DFT results

With r²SCAN+rVV10, we obtain for BiSrS2F(001) (space group P4/nmm) (outermost layer S, subsurface Bi, from the bulk band edges) a valence band maximum below the vacuum level of 5.33 eV.

With HSE06, we obtain for Cu3Ga2Se6O18(001) (space group P2_1/c) (outermost layer O (out of SeO), subsurface a half layer of O, Se (out of SeO) and 2 O, from the bulk band edges) a valence band maximum below the vacuum level of 8.57 eV.

Calculations on GaGe2Te(0001) (space group P-3m1) with r²SCAN+rVV10 yield a valence band maximum below the vacuum level of 4.97 eV.

Calculations on AlInSc2N4(110) (space group P4mm) (11.1 Å thick film) with HISS yield a valence band maximum below the vacuum level of 4.66 eV.